Computed values

At the r²SCAN level, Mg₄Hg₂Si (P4/mmm, no. 123) shows a width of the spectral range with hyperbolic behavior of 0.47 eV, a chroma C* of 7, a perceptual lightness L* of 81, a CIELAB a* of 1, a b* color value (+ yellow, − blue) of -7 and a plasma energy (minimum over polarisation directions) of 2.69 eV.
At the r2SCAN+rVV10 level, Hf₂Ti₂C₃ (C2/m, no. 12) shows a width of the spectral range with hyperbolic behavior of 0.00 eV, a chroma C* of 0.0, a perceptual lightness L* of 71, a CIELAB a* of 0.00, a b* color value (+ yellow, − blue) of 0.0 and a plasma energy (minimum over polarisation directions) of 2.32 eV.